Calculated properties

[mBJ] Mg6GeO8 (Fm-3m), -4.5% biaxial strain in the (001) plane: theoretical energy gap = 6.92 eV
[r2SCAN] WRuRhIr (Pmmm): real part ε1 of the complex permittivity for 633 nm light = -4.1, ε2 at 633 nm = 54
[r2SCAN] tetragonal FeMn6Rh (P4/mmm, #123), (310) facet: specific surface energy = 2.10 J m⁻²
[r2SCAN] monoclinic K2MgO6Pt2 (C2/m, #12): formation enthalpy = -1.48 eV per atom
[r2SCAN] monoclinic La3NiPt8 (Cm, #8): 5d orbital population per La atom (occupied states) = 2.2, lanthanum 5d band centre (filled states only, Fermi level at zero) = -3.33 eV, 4f orbital population per La atom (occupied states) = 0.2, lanthanum 4f band centre (filled states only, Fermi level at zero) = -2.51 eV, 3d orbital population per Ni atom (occupied states) = 8.8, nickel 3d band centre (filled states only, Fermi level at zero) = -1.63 eV
[r²SCAN + spin-orbit coupling] Ba2H3Br (P-3m1), electrons: thermoelectric power (TEP) at 300 K with doping of 1e+18 per cubic centimetre = -526 uV/K, thermoelectric power (TEP) at 300 K with doping of 1e+19 per cubic centimetre = -329 uV/K, thermoelectric power (TEP) at 300 K with doping of 1e+20 per cubic centimetre = -148 uV/K, thermoelectric power (TEP) at 300 K with doping of 1e+21 per cubic centimetre = -43 uV/K
[PBEsol] tetragonal Mg4O7Zn3 (I4/mmm, #139), -3% equibiaxial strain in (001) (remark: without LO-TO splitting): maximum zone-center phonon frequency (no LO-TO splitting) = 611 1/cm
[r2SCAN] CaScO(AsO4) (C2/c), (11-2) surface, ending in O over O and O: specific surface energy = 1.14 J m⁻²